DFT results

Within PET-OMat-S (machine-learned potential), IrRh2Al3 (#123) is found to have a volume of 13.6 Å³ per atom. In2Ge2O5 (P-3m1) was studied in GW (G0W0@r²SCAN), where its onset of strong absorption (10 per μm) equals 2.017 eV, its reflectance at 589 nm equals 29.26 %, its refractive index at 589 nm equals 3.196, its extinction coefficient at 589 nm equals 0.683, its refractive index at 193 nm equals 1.495 and its extinction coefficient at 193 nm equals 1.972. Within r2SCAN meta-GGA, FeNi4Pt4 (#139) is found to have an interband ε2 (0.5 eV) of 75, an interband ε2 (0.75 eV) of 46, an interband ε2 (1 eV) of 46, an interband ε2 (1.25 eV) of 41, an interband ε2 (1.5 eV) of 41 and an interband ε2 (2 eV) of 26. SrCu2(TeO3)2Cl2 (#4) (temperature: 300 K) was studied in r2SCAN meta-GGA, where its frequency below which heat is carried (50%) equals 37 cm-1 and its frequency below which heat is carried (90%) equals 106 cm-1. Mg5Ga2 (#15) was studied in OFR2, where its density of states within about 0.4 eV of the Fermi level equals 0.320 states/eV per atom. BeCdGe2As4 (#82) (-2% [001] uniaxial strain) was studied in DSH+SOC, where its calculated band gap equals 0.95 eV. Ag5BiSe4 (Immm) was studied in r2SCAN meta-GGA (remark: has imaginary modes; may be too low, without LO-TO splitting), where its highest phonon frequency equals 178 cm-1. Within r2SCAN meta-GGA, Y2CuB2 (#65) is found to have an elastic constant (C44) of 53.2 GPa, an elastic constant (C55) of 44.0 GPa and an elastic constant (C66) of 55.2 GPa. Within HSE06 hybrid DFT, interstitial Al in InAlSb2 (I-42d) (remark: further charges may be stable) is found to have a transition level above valence band (+1/0) of 1.33 eV and a transition level below conduction band (+1/0) of 0.00 eV. Within r²SCAN+rVV10, NiTa2Cl12 (#2) (-2.4% [100] uniaxial strain) is found to have a lattice constant a of 5.871 Å, a lattice constant b of 6.483 Å, a lattice constant c of 10.66 Å, a density of 4.064 g/cm³, a mean distance to the nearest neighbour of 2.332 Å and a shortest distance from Ta to its first shell of neighbours of 2.260 Å. Within HSE06 hybrid DFT, Ba3GeSe4 (Pm) is found to have a calculated least direct gap of 1.59 eV, a calculated band gap with spin-orbit coupling of 1.39 eV and a calculated least direct gap with spin-orbit coupling of 1.48 eV. Y_i in YPS4 (#142) (growth conditions giving the lowest defect formation energy) was studied in r²SCAN with HSE06 band edges (remark: further charges may be stable), where its formation energy with Fermi level at valence band top (charge +3) equals -1.91 eV, its formation energy with Fermi level at valence band top (charge +2) equals 0.09 eV and its formation energy with Fermi level at valence band top (charge +1) equals 1.76 eV.